Calculated properties

Calculations on RbCeAuTe$_{3}$ in Cmcm, no. 63 with r²SCAN+rVV10 yield a gold 5d band centre (filled states only, valence band top at zero) of -3.94 eV, a tellurium 5s occupation number per atom of 1.7, a tellurium 5s band centre (filled states only, valence band top at zero) of -10.61 eV, a tellurium 5p occupation number per atom of 4.5 and a tellurium 5p band centre (filled states only, valence band top at zero) of -2.03 eV.

Calculations on GePSe in Pnna, no. 52 with r²SCAN+rVV10 yield a selenium 4p band centre (filled states only, valence band top at zero) of -2.42 eV.

With r²SCAN+rVV10, we obtain for BaInBi in Pnma, no. 62 a bismuth 6s band centre (filled states only, valence band top at zero) of -10.79 eV, a bismuth 6p occupation number per atom of 4.0 and a bismuth 6p band centre (filled states only, valence band top at zero) of -2.15 eV.

With r²SCAN+rVV10, we obtain for TlBaVS$_{4}$ in P2$_{1}$/m, no. 11 a vanadium 3d band centre (filled states only, valence band top at zero) of -2.26 eV, a sulfur 3p occupation number per atom of 4.7 and a sulfur 3p band centre (filled states only, valence band top at zero) of -1.79 eV.

With r²SCAN+U, we obtain for NaUI4Cl2 in C2 a chlorine 3p band centre (filled states only, valence band top at zero) of -2.71 eV.

With r²SCAN+rVV10, we obtain for Rb$_{2}$CaInBr$_{5}$ in Cmc2$_{1}$, no. 36 a bromine 4p band centre (filled states only, valence band top at zero) of -2.44 eV.

Calculations on MnSb$_{4}$Se$_{7}$ in Cm, no. 8 with r²SCAN+rVV10 yield a selenium 4p band centre (filled states only, valence band top at zero) of -2.97 eV.

Calculations on SrCdSn$_{2}$Cl$_{8}$ in P-1, no. 2 with r²SCAN+rVV10 yield a chlorine 3p band centre (filled states only, valence band top at zero) of -2.45 eV.

With r²SCAN+rVV10, we obtain for RbKCeBr$_{6}$ in P-31c, no. 163 a cerium 4f band centre (filled states only, valence band top at zero) of -0.63 eV, a bromine 4p occupation number per atom of 5.4 and a bromine 4p band centre (filled states only, valence band top at zero) of -0.94 eV.

Calculations on UMg2Rb3S6 in C2/m, no. 12 with r²SCAN+rVV10 yield a sulfur 3p band centre (filled states only, valence band top at zero) of -1.85 eV.

Calculations on Ba3AlS4Cl in Pnma with r²SCAN+rVV10 yield a chlorine 3p band centre (filled states only, valence band top at zero) of -3.05 eV.

Calculations on Ac2SbH3 in C2/m with r²SCAN yield an antimony 5p band centre (filled states only, valence band top at zero) of -1.16 eV, a hydrogen 1s occupation number per atom of 1.1 and a hydrogen 1s band centre (filled states only, valence band top at zero) of -3.41 eV.

With r²SCAN+rVV10, we obtain for Cs$_{3}$Sb$_{2}$I$_{6}$Br$_{3}$ in P-3m1, no. 164 an iodine 5p band centre (filled states only, valence band top at zero) of -1.81 eV, a bromine 4p occupation number per atom of 5.5 and a bromine 4p band centre (filled states only, valence band top at zero) of -2.30 eV.

Calculations on BGGSe in P1, no. 1 with r²SCAN+rVV10 yield a germanium 4s band centre (filled states only, valence band top at zero) of -9.38 eV, a germanium 4p occupation number per atom of 2.3, a selenium 4p occupation number per atom of 4.6 and a selenium 4p band centre (filled states only, valence band top at zero) of -2.09 eV.

Calculations on Rb$_{2}$PbTe$_{2}$ in P2$_{1}$/c, no. 14 with r²SCAN+rVV10 yield a tellurium 5s band centre (filled states only, valence band top at zero) of -10.14 eV, a tellurium 5p occupation number per atom of 4.9 and a tellurium 5p band centre (filled states only, valence band top at zero) of -1.51 eV.

With r²SCAN+rVV10, we obtain for BaSr$_{2}$GeI$_{8}$ in P2/m, no. 10 an iodine 5p band centre (filled states only, valence band top at zero) of -1.43 eV.